DFT results

- Ag5BiF8 (space group C2/m): WC conventional cell volume (Z = 2) 442.3 Å³
- NbRuCo₂ (space group P4/mmm): hybrid DFT (HSE06) cell volume (Z = 1) 49.89 Å³
- barium metatitanate (space group Amm2): DFT-PBEsol unit-cell volume 128.4 Å³, number of atoms in the cell 10
- Ti₄GaB₇ (space group Cmcm): DFT (r2SCAN) cell volume (48 atoms) 455.0 Å³, volume per atom 9.480 Å³
- Na₂Cu(NO₃)₄ (space group P2₁/c): r2SCAN+U volume of the unit cell 481.1 Å³, number of formula units Z 2
- ErAuAl (space group F4̄3m): DFT-PBE unit cell volume (12 atoms) 290.2 Å³
- Sr₂MnNbO₆ (space group I4/m): DFT (r2SCAN) volume of the unit cell 249.4 Å³, number of formula units Z 2, volume per atom 12.47 Å³
- CuMn(PO4)2 (space group P1): r2SCAN+U cell volume (Z = 3) 415.8 Å³
- Zr3Pd4Sb4 (space group I-42m): r2SCANh volume of the unit cell 500.3 Å³, number of atoms in the cell 22
- BaSrF₂ (space group R3̄m): hybrid DFT (HSE06) volume of the unit cell (hexagonal axes) 344.1 Å³, number of formula units Z 3
- Fe₅Co₂ (space group R3̄m): OFR2 conventional cell volume (hexagonal axes, 21 atoms) 234.4 Å³
- RbClF (space group I4/mmm): MS-PBEl volume of the unit cell 327.5 Å³, number of atoms in the cell 12
- Cd5S2Se3 (space group R3m): r2SCAN+SOC cell volume V (hexagonal axes) 821.9 Å³, number of atoms in the cell 30
- CaCo4In6 (space group I-42m): SevenNet-0 (machine-learned potential) unit cell volume (Z = 2) 433.9 Å³, volume per atom 19.72 Å³
- LaRh (space group Cmcm): DFT (r2SCAN) cell volume 188.8 Å³, number of formula units Z 4, volume per atom 23.60 Å³
- GeV₃O₉ (space group Cc): r2SCAN+U volume of the conventional unit cell 757.1 Å³, number of formula units Z 4, volume per atom 14.56 Å³
- Co₂NiSi₆ (space group P3̄m1): DFT-PBEsol volume of the unit cell 113.3 Å³, number of formula units Z 1
- manganese aluminum (space group P4/mmm): PET-OMat-S (machine-learned potential) volume of the unit cell (2 atoms) 26.59 Å³, volume per atom 13.30 Å³
- Sr2Ru2O7 (space group Fd-3m): DFT (r2SCAN) unit cell volume (88 atoms) 1138 Å³
- La₂MnAlO₆ (space group P4/mmm): MACE-MPA-0 (machine-learned potential) cell volume V (10 atoms) 116.6 Å³, volume per atom 11.66 Å³
- Sn2Sb2STe4 (space group C2/m): rev-vdW-DF2 volume of the conventional unit cell (18 atoms) 553.2 Å³
- plumbous iodide (space group P4₂/mnm): MACE-MPA-0 (machine-learned potential) unit cell volume 290.7 Å³, number of atoms in the cell 6
- NaCdIrH₆ (space group F4̄3m): r2SCAN+SOC conventional cell volume (Z = 4) 335.5 Å³
- RbMgInCl₆ (space group P312): DFT-PBEsol volume of the conventional unit cell (9 atoms) 268.2 Å³
- Ti₃MoRu₂ (space group P4/mmm): DFT (r2SCAN) unit cell volume 89.05 Å³, number of formula units Z 1
- CdBeSSe (space group P3m1): DFT-PBEsol unit-cell volume (Z = 1) 82.03 Å³, volume per atom 20.51 Å³
- Gd₂AgZn (space group P4/mmm): DFT (r2SCAN) conventional cell volume (Z = 1) 94.42 Å³
- RbBiTeS (space group R3m): vdW-DF3-opt2 cell volume (hexagonal axes, Z = 3) 395.3 Å³
- MgRh₂S₄ (space group Fd3̄m): PET-OMat-S (machine-learned potential) unit cell volume 1049 Å³, number of formula units Z 8
- Co2AlGe (space group Fm-3m): DFT (r2SCAN) unit cell volume 183.6 Å³, number of formula units Z 4, volume per atom 11.48 Å³
- lead aluminate (space group Ama2): DFT (r2SCAN) cell volume 394.8 Å³, number of formula units Z 4
- CGe2Si7 (space group R3m): PET-OMat-S (machine-learned potential) unit cell volume (hexagonal axes, 30 atoms) 569.3 Å³